First-principles data

## Mn2WO6 (P42/mnm)
r2SCAN+rVV10 results
magnetic moment: 0.00 μB/formula unit

## HfSeS2 (P-1)
HSE06+D3 results
magnetic moment: 0.00 μB/formula unit

## BaNb3S6 (P63/mcm)
r²SCAN results
magnetic moment: 0.00 μB/formula unit

## Fe3CoNi8 (Pmmm)
PW91 results
remark: another spin order may be lower
magnetic moment: 15.25 μB/formula unit

## Ca9Fe2N8 (C2/m)
r²SCAN results
magnetic moment: 0.00 μB/formula unit

## CsGaAl2Sb2Se2 (I-4m2)
r2SCAN+rVV10 results
magnetic moment: 0.00 μB/formula unit

## GdAuGe (P63mc)
r²SCAN results
remark: the magnetic order is undecided
magnetic moment: 0.00 μB/formula unit

## CrWO4 (P-1)
PBE results
magnetic moment: 0.00 μB/formula unit

## IrV2O6 (P42/mnm)
r²SCAN results
magnetic moment: 1.00 μB/formula unit

## EuPb2As2 (P-3m1)
PBE results
magnetic moment: 6.93 μB/formula unit

## Bi3Al2Te3Br9 (Cm)
r2SCAN+D4 results
magnetic moment: 0.00 μB/formula unit

## strontium zinc oxysulfide (SrZnOS) (P63mc)
r2SCAN+rVV10 results
magnetic moment: 0.00 μB/formula unit

## TaBeB (P63/mmc)
r²SCAN results
magnetic moment: 0.00 μB/formula unit

## PbTi2O5 (Ima2)
r²SCAN results
magnetic moment: 0.00 μB/formula unit

## Pb2CoTeO6 (P21/c)
PBE+U results
magnetic moment: 0.00 μB/formula unit

## chalcopyrite copper indium telluride
rev-vdW-DF2 results
magnetic moment: 0.00 μB/formula unit

## Ti6Ta3Au4C6 (R-3m)
r²SCAN results
magnetic moment: 0.00 μB/formula unit

## MgRuO4F (C2/m)
PBEsol+SOC results
remark: another spin order may be lower
magnetic moment: 0.98 μB/formula unit

## Ca2AuN (Cmcm)
r2SCAN+rVV10 results
magnetic moment: 0.00 μB/formula unit

## Ni2Cu (Immm)
r²SCAN results
magnetic moment: 1.25 μB/formula unit

## Co2SnGe (P-6m2)
r²SCAN results
magnetic moment: 0.00 μB/formula unit

## Cs2SnVBr6 (Fm-3m)
r2SCAN+U+rVV10 results
magnetic moment: 0.00 μB/formula unit

## Ag3AuBr4 (Pm-3m)
r2SCAN+rVV10 results
magnetic moment: 0.00 μB/formula unit

## HgScF3 (Pm-3m)
rev-vdW-DF2 results
magnetic moment: 0.00 μB/formula unit